Simulation summary

Q: What does RPBE+D3 give for orthorhombic CdZnGeS4 in No. 74?
A: The cell volume is 573.2 Å³, the number of atoms in the cell is 28 and the volume per atom is 20.47 Å³.